[r²SCAN+U] F6FeGe [No. 2]: elastic constant C45 = -8.3 GPa, elastic constant C46 = -6.7 GPa, elastic constant C56 = -4.9 GPa
[r2SCAN] Ag4Al3Y2 [No. 69] (remark: elastically unstable): elastic constant C44 = 56.6 GPa, elastic constant C55 = -27.5 GPa, elastic constant C66 = 55.0 GPa
[r2SCAN] C5Ni2Sc4 [No. 25]: elastic constant C44 = 123 GPa, elastic constant C55 = 84.6 GPa, elastic constant C66 = 99.9 GPa
[r2SCAN] CdSnGeAsP [P1]: elastic constant C45 = -0.8 GPa, elastic constant C46 = 1.8 GPa, elastic constant C56 = 0.1 GPa
[r2SCAN] Co3TaZn2 [No. 65]: elastic constant C44 = 117 GPa, elastic constant C55 = 114 GPa, elastic constant C66 = 53.2 GPa
[r2SCAN] Ag6F8Zn [No. 148]: elastic constant C11 = 97.3 GPa, elastic constant C12 = 63.2 GPa, elastic constant C13 = 68.4 GPa, elastic constant C33 = 105 GPa, elastic constant C44 = 16.7 GPa, elastic constant C14 = -5.5 GPa
[r²SCAN+U] BaLaMnNbO6 [No. 1]: elastic constant C45 = -4.0 GPa, elastic constant C46 = 1.5 GPa, elastic constant C56 = -10.0 GPa
[r2SCAN] MoNb2Sb [No. 40]: elastic constant C11 = 352 GPa, elastic constant C12 = 118 GPa, elastic constant C13 = 117 GPa, elastic constant C22 = 332 GPa, elastic constant C23 = 155 GPa, elastic constant C33 = 336 GPa